| compound | symmetry | system | functional | high-frequency dielectric constant used as input to AMSET |
|---|---|---|---|---|
| tetragonal CuGa3P2Se2 | P-4m2 | - | perturbation theory (r2SCAN) | 9.4 |
| trigonal PoSe2 | P-3m1 | temperature: 300, bands: hse06, carriers: electrons, doping: 19 | perturbation theory (r2SCAN) | 18.0 |
| LiTlTe2 | I-42d | temperature: 600, bands: hse06, carriers: holes, doping: 19 | perturbation theory (r2SCAN) | 8.7 |